First-principles data

Within MACE-MPA-0 (machine-learned potential), K2LiCrH6 (space group P-3m1) is found to have a unit cell volume of 140.1 Å³ and a number of atoms in the cell of 10. Within r²SCAN, tetragonal V2NiIr9 (space group P4/mmm) is found to have a unit cell volume of 164.4 Å³, a number of formula units Z of 1 and a volume per atom of 13.70 Å³.